LiCe₂OsO₆ in P2₁/c
functional: DFT-PBEsol
average of the 8 shortest interatomic distances from the Ce site: 2.416 Å